1. Zr2CN (P4/mmm, #123): SevenNet-0 (machine-learned potential) volume of the conventional unit cell 51.02 Å³, number of atoms in the cell 4
2. ordered In0.75Sc0.25N (P-43m, #215): AM05 volume of the conventional unit cell 121.7 Å³, number of atoms in the cell 8
3. ordered W0.5Mo0.5O3 (R3m, #160): r²SCAN cell volume V (hexagonal axes) 338.0 Å³, number of atoms in the cell 24
4. Mg3Ni (P42/mnm, #136): r²SCAN cell volume (16 atoms) 313.0 Å³
5. TiNbN2 (P4/mmm, #123): GGA-PBEsol conventional cell volume (4 atoms) 40.42 Å³
6. CaH2CdO2Cl2 (P3m1, #156): r2SCAN+D4 unit cell volume (Z = 1) 121.7 Å³, volume per atom 15.21 Å³
7. BaTl2 (P6/mmm, #191): r²SCAN unit cell volume (Z = 1) 105.1 Å³
8. Pd (R-3m, #166): GGA-PBEsol unit cell volume (hexagonal axes) 131.3 Å³, number of atoms in the cell 9
9. V4Ga2CN (P-3m1): GGA-PBEsol volume of the conventional unit cell (Z = 1) 91.63 Å³
10. Li7Au2 (P-31m, #162): DFT-LDA volume of the conventional unit cell 140.7 Å³, number of atoms in the cell 9
11. MoB2O6 (Cm, #8): r²SCAN unit-cell volume 264.6 Å³, number of atoms in the cell 18, volume per atom 14.70 Å³
12. Zn2ScPd3 (P4/mmm, #123): r2SCAN+SOC cell volume 91.31 Å³, number of atoms in the cell 6
13. Zr3Ir2RhIn3 (P-62m, #189): GGA-PBEsol cell volume (Z = 1) 165.3 Å³
14. MoNiAl (P-6m2, #187): r²SCAN (remark: doubtful) unit cell volume 40.74 Å³, number of atoms in the cell 3
15. ordered Sn0.5Ge0.5Te (Cmcm, #63): rVV10 (remark: doubtful: it relaxed to a cell whose proportions differ from the given one's by over 8%) unit cell volume (16 atoms) 508.3 Å³
16. MgS (P42/mnm, #136): HSE conventional cell volume 189.1 Å³, number of atoms in the cell 8